Within r2SCAN+U, monoclinic ZnFeO(PO4) (Cc, monoclinic) is found to have an electron mass (along b) of 41 m_e.